DFT results

Crystal  Space group  Method  Magnetic moment [μB/atom]
EuGaN  P4/nmm  r2SCAN  0.0
FeGaZn  Pmmm, no. 47  r2SCAN  0.7
C4H14Cl2CoN2O6  P2_1/c, no. 14  r2SCAN  0.1
AgRhAsO6  P-31c, no. 163  r2SCAN  0.1